Simulation summary

We ran a learned potential, harmonic, on a structure that the potential relaxed and DFT didn't on Al$_3$Pd$_3$Y$_2$Ca (space group Amm2) (element: Al) and found that its ω$_{upper}$/ω$_{lower}$ of the lowest phonon gap (MLIP, 1 if none) is 1, its zero-point vibrational energy (ZPVE) from a machine-learning interatomic potential is 29.4 meV/atom, its MLIP vibrational entropy S$_{vib}$ at 298 K is 314.1 J/(mol K), its average vibrational frequency of Al from a machine-learning potential is 220 cm⁻¹ and its √⟨u²⟩ per Cartesian direction for Al at T = 298 K (machine-learned force field) is 0.104 Å.
When KNa2SrFe2P3O12 (space group C2/c) is calculated with a learned potential, harmonic, on a structure that the potential relaxed and DFT didn't, the ω$_{upper}$/ω$_{lower}$ of the lowest phonon gap (MLIP, 1 if none) is 1.24, the zero-point vibrational energy (ZPVE) from a machine-learning interatomic potential is 78.1 meV/atom and the MLIP vibrational entropy S$_{vib}$ at 298 K is 439 J/(mol K).
We ran a learned potential, harmonic, on a structure that the potential relaxed and DFT didn't on trifluorosulfonium tetrafluoroborate ((SF$_3$)(BF$_4$)) (space group R3) and found that its ω$_{upper}$/ω$_{lower}$ of the lowest phonon gap (MLIP, 1 if none) is 1.8, its zero-point vibrational energy (ZPVE) from a machine-learning interatomic potential is 81.1 meV/atom and its MLIP vibrational entropy S$_{vib}$ at 298 K is 224.1 J/(mol K).
We ran PET-MAD, harmonic, on a structure that the potential relaxed and DFT didn't on HfCrO$_5$ (space group C222$_1$) and found that its ω$_{upper}$/ω$_{lower}$ of the lowest phonon gap (MLIP, 1 if none) is 1.18, its zero-point vibrational energy (ZPVE) from a machine-learning interatomic potential is 75.6 meV/atom and its MLIP vibrational entropy S$_{vib}$ at 298 K is 133.7 J/(mol K).